DFT results

PET-OMat-S (machine-learned potential) gives SnMgPAs in Cc a cell volume V of 432.3 Å³, a number of atoms in the cell of 16 and a volume per atom of 27.02 Å³.
PBEsol gives Y2Zn17 in R-3m a unit cell volume (hexagonal axes) of 866.2 Å³ and a number of formula units Z of 3.